First-principles data

Calculations on ThCoSn in P-62m with r2SCAN meta-GGA yield a total DOS at the Fermi energy calculated with SOC of 0.28 per eV per atom.